Simulation summary

| formula | space group | system | theory | remark | result |
|---|---|---|---|---|---|
| Nb2Y2GeSi | P4mm | - | r²SCAN | - | Im ε_inter at ħω = 3 eV 17; Im ε_inter at ħω = 5 eV 8.0 |
| Ni5Pb | R32 | - | AM05 | - | ΔEf 0.14 eV/atom |
| Ba2SiTe4 | Ama2 | - | PET-OMat-S (machine-learned potential) | - | ΔEf -1.07 eV/atom |
| InNi3Mg2(11-20) surface | P6_3/mmc | 7.6 Å slab | HSE06 | - | workfunction 3.74 eV |
| LaAg2Zn2 | I4/mmm | - | r²SCAN | - | principal EFG component Vzz at the La site 4.83 ×10²¹ V/m²; EFG asymmetry parameter η at the La site 0.00; magnitude of CQ(La) 24.0 MHz; highest pure quadrupole resonance frequency of lanthanum 5.15 MHz; principal EFG component Vzz at the Ag site -2.25 ×10²¹ V/m²; EFG asymmetry parameter η at the Ag site 0.00 |
| CrY2N3 | Immm | - | GGA-PBEsol | - | G 121 GPa; E-modulus 299 GPa |
| AgInSnTe4 | I-4 | at 600 K | r2SCAN+rVV10 | - | κph 0.92 W/m-K; isotopically pure κph 0.92 W/m-K; lattice contribution to the thermal conductivity with 100 nm grains 0.71 W/m-K; lattice component of thermal diffusivity 0.76 mm²/s; volumetric heat capacity at constant volume 1.21 MJ/(m³ K); specific-heat-weighted anharmonic phonon linewidth in percent of frequency 4.3 |
| PbLiPO4 | Pna2_1 | - | r²SCAN | - | G 30.6 GPa; E-modulus 76.3 GPa; Poisson's ratio σ 0.25; D_calc 5.57 g cm⁻³; modulus of hydrostatic compression 49.4 GPa; universal anisotropy index A^U 0.27 |
| Sn2In6Sr | P4/mmm | 119Sn Mössbauer parameters | r²SCAN | - | isomer shift at Sn nuclei (CaSnO3 or SnO2 standard) 2.33 mm/s; quadrupolar splitting for Sn -0.92 mm/s; principal EFG component Vzz at the Sn site 11.1 ×10²¹ V/m²; EFG asymmetry parameter η at the Sn site 0.00 |
| Sr2Mg2As3 | C2/m | electrons | r2SCAN + spin-orbit coupling | The undoped crystal's own electrons and holes change the coefficient by 10 μV/K or more up to 10¹⁸ per cm³ at 600 K and up to 10¹⁹ at 900 K, and the second set's often at heavier doping and lower temperature too. Those values hang on the gap, and on giving electrons and holes the same relaxation time. r2SCAN usually makes a gap too narrow. HSE06 gives these bands a gap of 1.00 eV | Seebeck coefficient at 900 K and a carrier concentration of 1e+18 cm⁻³ -46 μV K⁻¹; Seebeck coefficient at 900 K and a carrier concentration of 1e+19 cm⁻³ -370 μV K⁻¹; Seebeck coefficient at 900 K and a carrier concentration of 1e+20 cm⁻³ -226 μV K⁻¹; Seebeck coefficient at 900 K and a carrier concentration of 1e+21 cm⁻³ -50 μV K⁻¹ |
| BiInSe2 | C2/m | holes | r2SCAN + spin-orbit coupling | The undoped crystal's own electrons and holes change the coefficient by 10 μV/K or more up to 10²⁰ per cm³ at 300 K, up to 10²⁰ at 600 K and up to 10²⁰ at 900 K, and the second set's often at heavier doping and lower temperature too. Those values hang on the overlap, and on giving electrons and holes the same relaxation time. r2SCAN can close a real gap. HSE06 gives these bands no gap | (PF/τ)_max (300 K) 1.9 ×10¹⁰ W/(m K² s); (PF/τ)_max (600 K) 4.9 ×10¹⁰ W/(m K² s); (PF/τ)_max (900 K) 6.5 ×10¹⁰ W/(m K² s) |
| SrMg3P4O14 | P2_1/c | calculated at 600 K | r²SCAN | - | frequency below which phonons contribute 50% of κL 67 cm⁻¹; frequency below which phonons contribute 90% of κL 232 cm⁻¹ |